Computed values

r2SCAN run on ZrTe [I4_1md] (remark: doubtful) finished: unit-cell volume (Z = 4) = 194.6 Å³, volume per atom = 24.33 Å³
HSE06 run on TlAuS2 [Pmmm] finished: unit cell volume (16 atoms) = 423.8 Å³
AM05 run on Na2H2Te [C2/c] finished: unit-cell volume (20 atoms) = 401.1 Å³, volume per atom = 20.05 Å³
r2SCAN+rVV10 run on skutterudite RhAs3 finished: cell volume V = 608.6 Å³, number of formula units Z = 8
PET-OMat-S+D3(BJ) (machine-learned potential) run on Sr2UCu2S5 [C2/m] finished: volume of the unit cell = 413.7 Å³, number of formula units Z = 2
LDA run on PbGe9Si2 [P3m1] finished: cell volume (12 atoms) = 279.6 Å³
r2SCAN+rVV10 run on (COS)(PF5)7 [P3m1] finished: volume of the conventional unit cell = 603.9 Å³, number of atoms in the cell = 45
vdW-DF-C09 run on AuO2F6 [P-1] finished: conventional cell volume (Z = 1) = 112.7 Å³, volume per atom = 12.52 Å³
r2SCAN+rVV10 run on Sc7NBr12 [R-3] finished: volume of the conventional unit cell (hexagonal axes, 60 atoms) = 1458 Å³, volume per atom = 24.30 Å³
Stillinger-Weber (force field) run on HgZn3S2Se2 [Pmm2] finished: volume of the unit cell = 180.1 Å³, number of atoms in the cell = 8, volume per atom = 22.52 Å³
rigid-ion Morse (force field) run on 2H-CuAlO2 finished: unit cell volume = 78.72 Å³, number of formula units Z = 2
MACE-MPA-0 (machine-learned potential) run on Pt2AgCu3 [Pm] finished: unit cell volume (6 atoms) = 85.90 Å³
r2SCAN run on LaIn8 [I4/mmm] finished: unit cell volume = 480.1 Å³, number of atoms in the cell = 18, volume per atom = 26.67 Å³
PBEsol run on Ge17Se2 [R-3m] finished: conventional cell volume (hexagonal axes) = 1325 Å³, number of formula units Z = 3
PBEsol run on KBa2PO [P4/mmm] finished: unit cell volume = 135.9 Å³, number of atoms in the cell = 5
r2SCAN+rVV10 run on 312 MAX phase Ti3GeC2 finished: cell volume (12 atoms) = 146.3 Å³